Calculated properties

Calculations on rhombohedral Ba₄SrTe₅ (R3̄m, #166) with HSE06 + SOC yield a σ/τ (undoped, 900 K) of 2.8e-05 ×10¹⁸ per Ω m s.

Calculations on hexagonal AlTe (P6₃/mmc, #194) with HSE06 + SOC yield an intrinsic electrical conductivity in the a direction divided by the relaxation time at 900 K of 0.0017 ×10¹⁸ per Ω m s and a ratio of c-axis electrical conductivity to relaxation time at 900 K without doping of 0.0031 ×10¹⁸ per Ω m s.

Calculations on LiZnSb (F-43m) with r2SCAN + SOC (remark: The undoped crystal's own electrons and holes change the coefficient by 10 μV/K or more up to 10¹⁸ per cm³ at 900 K, and the second set's often at heavier doping and lower temperature too. Those values hang on the gap, and on giving electrons and holes the same relaxation time. r2SCAN usually makes a gap too narrow. HSE06 gives these bands a gap of 1.17 eV) yield a σ/τ (undoped, 600 K) of 0.00053 ×10¹⁸ per Ω m s and a σ/τ (undoped, 900 K) of 0.028 ×10¹⁸ per Ω m s.

Calculations on half-Heusler LiZnAs with HSE06 + SOC yield a σ/τ (undoped, 900 K) of 0.00061 ×10¹⁸ per Ω m s.

Calculations on orthorhombic BaIn₂ (Imma, #74) with r2SCAN + SOC (remark: The undoped crystal's own electrons and holes change the coefficient by 10 μV/K or more up to 10²¹ per cm³ at 300 K, up to 10²¹ at 600 K and up to 10²¹ at 900 K, and the second set's often at heavier doping and lower temperature too. Those values hang on the overlap, and on giving electrons and holes the same relaxation time. r2SCAN can close a real gap. HSE06 gives these bands no gap) yield a ratio of c-axis electrical conductivity to relaxation time at 300 K without doping of 79 ×10¹⁸ per Ω m s, a ratio of c-axis electrical conductivity to relaxation time at 600 K without doping of 78 ×10¹⁸ per Ω m s and a ratio of c-axis electrical conductivity to relaxation time at 900 K without doping of 79 ×10¹⁸ per Ω m s.

Calculations on NiP2Se6 (C2) with HSE06 + SOC yield an undoped electrical conductivity over relaxation time along the third principal axis at 300 K of 2.2e-05 ×10¹⁸ per Ω m s, an undoped electrical conductivity over relaxation time along the third principal axis at 600 K of 0.016 ×10¹⁸ per Ω m s and an undoped electrical conductivity over relaxation time along the third principal axis at 900 K of 0.21 ×10¹⁸ per Ω m s.

With HSE06 + SOC, we obtain for orthorhombic Zr₃Ni₄Ge₄ (Immm, #71) an intrinsic electrical conductivity in the a direction divided by the relaxation time at 300 K of 160 ×10¹⁸ per Ω m s, an intrinsic electrical conductivity in the a direction divided by the relaxation time at 600 K of 170 ×10¹⁸ per Ω m s, an intrinsic electrical conductivity in the a direction divided by the relaxation time at 900 K of 180 ×10¹⁸ per Ω m s, a conductivity-to-relaxation-time ratio (undoped, b direction, 300 K) of 97 ×10¹⁸ per Ω m s, a conductivity-to-relaxation-time ratio (undoped, b direction, 600 K) of 110 ×10¹⁸ per Ω m s and a conductivity-to-relaxation-time ratio (undoped, b direction, 900 K) of 130 ×10¹⁸ per Ω m s.

Calculations on monoclinic Cu₂HgSiTe₂S₂ (C2, #5) with r2SCAN + SOC (remark: The undoped crystal's own electrons and holes change the coefficient by 10 μV/K or more up to 10¹⁸ per cm³ at 600 K and up to 10¹⁹ at 900 K, and the second set's often at heavier doping and lower temperature too. Those values, of which some even have their sign reversed, hang on the gap, and on giving electrons and holes the same relaxation time. r2SCAN usually makes a gap too narrow. HSE06 gives these bands a gap of 0.96 eV) yield a σ/τ (undoped, 300 K) of 0.00093 ×10¹⁸ per Ω m s, a σ/τ (undoped, 600 K) of 0.088 ×10¹⁸ per Ω m s and a σ/τ (undoped, 900 K) of 0.60 ×10¹⁸ per Ω m s.

Calculations on trigonal AgVTeO₆ (P3̄1c, #163) with HSE06 + SOC yield an intrinsic electrical conductivity in the a direction divided by the relaxation time at 600 K of 0.00037 ×10¹⁸ per Ω m s, an intrinsic electrical conductivity in the a direction divided by the relaxation time at 900 K of 0.021 ×10¹⁸ per Ω m s, a ratio of c-axis electrical conductivity to relaxation time at 600 K without doping of 0.00014 ×10¹⁸ per Ω m s and a ratio of c-axis electrical conductivity to relaxation time at 900 K without doping of 0.0072 ×10¹⁸ per Ω m s.

With r2SCAN + SOC, we obtain for hexagonal W₂Se₃S (P6̄m2, #187) (remark: The undoped crystal's own electrons and holes change the coefficient by 10 μV/K or more up to 10¹⁸ per cm³ at 600 K and up to 10¹⁹ at 900 K, and the second set's often at heavier doping and lower temperature too. Those values, of which some even have their sign reversed, hang on the gap, and on giving electrons and holes the same relaxation time. r2SCAN usually makes a gap too narrow. HSE06 gives these bands a gap of 0.77 eV) a σ/τ (undoped, 300 K) of 6.8e-05 ×10¹⁸ per Ω m s, a σ/τ (undoped, 600 K) of 0.033 ×10¹⁸ per Ω m s and a σ/τ (undoped, 900 K) of 0.31 ×10¹⁸ per Ω m s.

Calculations on hexagonal Na₂Se₂ (P6₃/mmc, #194) with r2SCAN + SOC (remark: The undoped crystal's own electrons and holes change the coefficient by 10 μV/K or more up to 10¹⁸ per cm³ at 600 K and up to 10¹⁹ at 900 K, and the second set's often at heavier doping and lower temperature too. Those values, of which some even have their sign reversed, hang on the gap, and on giving electrons and holes the same relaxation time. r2SCAN usually makes a gap too narrow. HSE06 gives these bands a gap of 1.27 eV) yield a σ/τ (undoped, 600 K) of 0.0035 ×10¹⁸ per Ω m s and a σ/τ (undoped, 900 K) of 0.073 ×10¹⁸ per Ω m s.

With r2SCAN + SOC, we obtain for monoclinic Cu₂ZnSiSeS₃ (Cm, #8) a σ/τ (undoped, best-conducting axis, 900 K) of 0.0013 ×10¹⁸ per Ω m s, an electrical conductivity divided by relaxation time (undoped, second-best conducting axis, 900 K) of 0.0011 ×10¹⁸ per Ω m s and an undoped electrical conductivity over relaxation time along the third principal axis at 900 K of 0.00087 ×10¹⁸ per Ω m s.

With r2SCAN + SOC, we obtain for tetragonal Cd₃ZnTe₄ (I4̄2m, #121) a σ/τ (undoped, 600 K) of 9.8e-05 ×10¹⁸ per Ω m s and a σ/τ (undoped, 900 K) of 0.0057 ×10¹⁸ per Ω m s.

With r2SCAN + SOC, we obtain for tetragonal SrCu₂F₈ (I422, #97) (remark: The holes are so heavy that they may hop rather than move in bands, which the calculation assumes) a σ/τ (undoped, 900 K) of 8e-05 ×10¹⁸ per Ω m s.

With HSE06 + SOC, we obtain for triclinic LiMoS₂ (P1̄, #2) a σ/τ (undoped, best-conducting axis, 900 K) of 0.0015 ×10¹⁸ per Ω m s, an electrical conductivity divided by relaxation time (undoped, second-best conducting axis, 900 K) of 0.00064 ×10¹⁸ per Ω m s and an undoped electrical conductivity over relaxation time along the third principal axis at 900 K of 0.00024 ×10¹⁸ per Ω m s.

With r2SCAN + SOC, we obtain for MgCd4O5 (I4/m) (remark: The undoped crystal's own electrons and holes change the coefficient by 10 μV/K or more up to 10¹⁹ per cm³ at 600 K and up to 10²⁰ at 900 K, and the second set's often at heavier doping and lower temperature too. Those values, of which some even have their sign reversed, hang on the gap, and on giving electrons and holes the same relaxation time. r2SCAN usually makes a gap too narrow. HSE06 gives these bands a gap of 1.33 eV) a σ/τ (undoped, 600 K) of 0.078 ×10¹⁸ per Ω m s and a σ/τ (undoped, 900 K) of 0.70 ×10¹⁸ per Ω m s.

With HSE06 + SOC, we obtain for tetragonal CaZnAsF (P4/nmm, #129) an intrinsic electrical conductivity in the a direction divided by the relaxation time at 900 K of 0.00018 ×10¹⁸ per Ω m s and a ratio of c-axis electrical conductivity to relaxation time at 900 K without doping of 9.6e-06 ×10¹⁸ per Ω m s.

With r2SCAN + SOC, we obtain for trigonal CdZnTe₂ (P3m1, #156) a σ/τ (undoped, 600 K) of 0.00013 ×10¹⁸ per Ω m s and a σ/τ (undoped, 900 K) of 0.0066 ×10¹⁸ per Ω m s.

Calculations on tetragonal LiSi₂B (P4₂/nmc, #137) with r2SCAN + SOC yield a σ/τ (undoped, 900 K) of 0.0034 ×10¹⁸ per Ω m s.

Calculations on orthorhombic SrYAgSeS₂ (Cmcm, #63) with r2SCAN + SOC yield an intrinsic electrical conductivity in the a direction divided by the relaxation time at 900 K of 8.2e-05 ×10¹⁸ per Ω m s, a conductivity-to-relaxation-time ratio (undoped, b direction, 900 K) of 1.6e-05 ×10¹⁸ per Ω m s and a ratio of c-axis electrical conductivity to relaxation time at 900 K without doping of 4.2e-05 ×10¹⁸ per Ω m s.

Calculations on CaAgBi (P63mc) with r2SCAN + SOC (remark: The undoped crystal's own electrons and holes change the coefficient by 10 μV/K or more up to 10²⁰ per cm³ at 300 K, up to 10²⁰ at 600 K and up to 10²⁰ at 900 K, and the second set's often at heavier doping and lower temperature too. Those values, of which some even have their sign reversed, hang on the overlap, and on giving electrons and holes the same relaxation time. r2SCAN can close a real gap. HSE06 gives these bands no gap) yield an intrinsic electrical conductivity in the a direction divided by the relaxation time at 300 K of 14 ×10¹⁸ per Ω m s, an intrinsic electrical conductivity in the a direction divided by the relaxation time at 600 K of 17 ×10¹⁸ per Ω m s, an intrinsic electrical conductivity in the a direction divided by the relaxation time at 900 K of 21 ×10¹⁸ per Ω m s, a ratio of c-axis electrical conductivity to relaxation time at 300 K without doping of 8.4 ×10¹⁸ per Ω m s, a ratio of c-axis electrical conductivity to relaxation time at 600 K without doping of 9.8 ×10¹⁸ per Ω m s and a ratio of c-axis electrical conductivity to relaxation time at 900 K without doping of 12 ×10¹⁸ per Ω m s.

Calculations on monoclinic Y₄Te₃S₄ (C2/m, #12) with r2SCAN + SOC yield a σ/τ (undoped, 900 K) of 0.0011 ×10¹⁸ per Ω m s.

Calculations on hexagonal CaZnPb (P6₃mc, #186) with HSE06 + SOC yield an intrinsic electrical conductivity in the a direction divided by the relaxation time at 300 K of 81 ×10¹⁸ per Ω m s, an intrinsic electrical conductivity in the a direction divided by the relaxation time at 600 K of 84 ×10¹⁸ per Ω m s, an intrinsic electrical conductivity in the a direction divided by the relaxation time at 900 K of 88 ×10¹⁸ per Ω m s, a ratio of c-axis electrical conductivity to relaxation time at 300 K without doping of 35 ×10¹⁸ per Ω m s, a ratio of c-axis electrical conductivity to relaxation time at 600 K without doping of 37 ×10¹⁸ per Ω m s and a ratio of c-axis electrical conductivity to relaxation time at 900 K without doping of 39 ×10¹⁸ per Ω m s.

With HSE06 + SOC, we obtain for BaSr2CaSb2O (I4mm) an intrinsic electrical conductivity in the a direction divided by the relaxation time at 600 K of 2.5e-05 ×10¹⁸ per Ω m s, an intrinsic electrical conductivity in the a direction divided by the relaxation time at 900 K of 0.0026 ×10¹⁸ per Ω m s, a ratio of c-axis electrical conductivity to relaxation time at 600 K without doping of 2.9e-06 ×10¹⁸ per Ω m s and a ratio of c-axis electrical conductivity to relaxation time at 900 K without doping of 0.00032 ×10¹⁸ per Ω m s.

With r2SCAN + SOC, we obtain for orthorhombic Na₂AuBi (Cmcm, #63) (remark: The undoped crystal's own electrons and holes change the coefficient by 10 μV/K or more up to 10¹⁸ per cm³ at 300 K, up to 10¹⁹ at 600 K and up to 10²⁰ at 900 K, and the second set's often at heavier doping and lower temperature too. Those values hang on the gap, and on giving electrons and holes the same relaxation time. r2SCAN usually makes a gap too narrow. HSE06 gives these bands a gap of 0.39 eV) a σ/τ (undoped, 300 K) of 0.026 ×10¹⁸ per Ω m s, a σ/τ (undoped, 600 K) of 0.88 ×10¹⁸ per Ω m s and a σ/τ (undoped, 900 K) of 3.6 ×10¹⁸ per Ω m s.

With HSE06 + SOC, we obtain for monoclinic SrYAgS₃ (C2/m, #12) a σ/τ (undoped, 900 K) of 8.5e-05 ×10¹⁸ per Ω m s.

With HSE06 + SOC, we obtain for monoclinic IrBiAs (P2₁/c, #14) a σ/τ (undoped, 300 K) of 0.0031 ×10¹⁸ per Ω m s, a σ/τ (undoped, 600 K) of 0.24 ×10¹⁸ per Ω m s and a σ/τ (undoped, 900 K) of 1.3 ×10¹⁸ per Ω m s.

Calculations on monoclinic La₂Ti₂O₅Se₂ (C2/m, #12) with r2SCAN + SOC (remark: The undoped crystal's own electrons and holes change the coefficient by 10 μV/K or more up to 10¹⁸ per cm³ at 900 K, and the second set's often at heavier doping and lower temperature too. Those values hang on the gap, and on giving electrons and holes the same relaxation time. r2SCAN usually makes a gap too narrow. HSE06 gives these bands a gap of 1.50 eV) yield a σ/τ (undoped, best-conducting axis, 600 K) of 0.0036 ×10¹⁸ per Ω m s, a σ/τ (undoped, best-conducting axis, 900 K) of 0.078 ×10¹⁸ per Ω m s, an electrical conductivity divided by relaxation time (undoped, second-best conducting axis, 600 K) of 0.0032 ×10¹⁸ per Ω m s, an electrical conductivity divided by relaxation time (undoped, second-best conducting axis, 900 K) of 0.071 ×10¹⁸ per Ω m s, an undoped electrical conductivity over relaxation time along the third principal axis at 600 K of 3.4e-05 ×10¹⁸ per Ω m s and an undoped electrical conductivity over relaxation time along the third principal axis at 900 K of 0.0010 ×10¹⁸ per Ω m s.

With HSE06 + SOC, we obtain for 3R-MoSeS (R3m, #160) an intrinsic electrical conductivity in the a direction divided by the relaxation time at 900 K of 0.0033 ×10¹⁸ per Ω m s and a ratio of c-axis electrical conductivity to relaxation time at 900 K without doping of 0.0023 ×10¹⁸ per Ω m s.

With r2SCAN + SOC, we obtain for rhombohedral MgZnTe₂ (R3m, #160) a σ/τ (undoped, 900 K) of 0.00015 ×10¹⁸ per Ω m s.

Calculations on tetragonal Al₂GeSe (I4̄2d, #122) with HSE06 + SOC yield an intrinsic electrical conductivity in the a direction divided by the relaxation time at 900 K of 0.00020 ×10¹⁸ per Ω m s and a ratio of c-axis electrical conductivity to relaxation time at 900 K without doping of 0.00019 ×10¹⁸ per Ω m s.

Calculations on 2H-MoS2 (P63/mmc) with r2SCAN + SOC (remark: The undoped crystal's own electrons and holes change the coefficient by 10 μV/K or more up to 10¹⁸ per cm³ at 900 K, and the second set's often at heavier doping and lower temperature too. Those values hang on the gap, and on giving electrons and holes the same relaxation time. r2SCAN usually makes a gap too narrow. HSE06 gives these bands a gap of 1.42 eV) yield an intrinsic electrical conductivity in the a direction divided by the relaxation time at 600 K of 0.00051 ×10¹⁸ per Ω m s, an intrinsic electrical conductivity in the a direction divided by the relaxation time at 900 K of 0.025 ×10¹⁸ per Ω m s, a ratio of c-axis electrical conductivity to relaxation time at 600 K without doping of 0.00030 ×10¹⁸ per Ω m s and a ratio of c-axis electrical conductivity to relaxation time at 900 K without doping of 0.017 ×10¹⁸ per Ω m s.